According to PET-OMAD-S (machine-learned potential), γ-SnF2 (P41212) has a unit cell volume (Z = 4) of 210.2 Å³. At the r²SCAN level, BCaNRh (P4/nmm, No. 129) shows a volume of the unit cell of 103.7 Å³, a number of atoms in the cell of 8 and a volume per atom of 12.96 Å³. According to PET-OMAD-S+D3(BJ) (machine-learned potential), C2H6IN (Pbca, No. 61) (remark: doubtful: it relaxed to a cell whose proportions differ from the given one's by over 8%) has a volume of the unit cell (80 atoms) of 852.9 Å³ and a volume per atom of 10.66 Å³. According to PET-OMAD-S (machine-learned potential), InRh2Sn (P4/mmm, No. 123) has a cell volume V (4 atoms) of 65.45 Å³. According to vdW-DF, CScSeY (P-3m1, No. 164) has a unit cell volume (Z = 2) of 152.9 Å³ and a volume per atom of 19.11 Å³. According to r²SCAN+D4, 3R-CNb2S2 has a volume of the conventional unit cell (hexagonal axes) of 241.6 Å³ and a number of atoms in the cell of 15. At the EAM (force field) level, TaW (Cmmm) shows a unit cell volume (4 atoms) of 67.06 Å³. According to SevenNet-0 (machine-learned potential), SrRuO3 (I4/mcm) has a unit-cell volume (Z = 4) of 250.9 Å³.